Simulation summary

optB88-vdW run on trigonal ordered HfS0.5SeTe0.5 in P3m1 finished: ΔH_f = -1.41 eV per atom
DFT-PBEsol run on V2ZnN in P63/mmc, on the lattice of Ti2ZnN finished: average DOS within approximately ±0.2 eV of the Fermi level = 0.674 states/eV per atom